DFT results

Ni3Si4 (space group R-3m) (element: Ni) was studied in r2SCAN, harmonic, at constant volume, where its harmonic heat capacity at 298 K by r2SCAN equals 151.2 J/(mol K).
Within r2SCAN, harmonic, at constant volume, KHf2N3 (space group I4/mmm) is found to have a harmonic heat capacity at 298 K by r2SCAN of 118.2 J/(mol K).
chalcopyrite MgSiAs2 (space group I-42d) (element: Mg) was studied in r2SCAN+rVV10, harmonic, at constant volume, where its harmonic heat capacity at 298 K by r2SCAN equals 88.4 J/(mol K).
Within r2SCAN, harmonic, at constant volume, NbN (space group P-62m) is found to have a harmonic heat capacity at 298 K by r2SCAN of 35.4 J/(mol K). As measured, NbN (phase not stated) has a heat capacity of 38.99 J/(mol K) (298.15 K).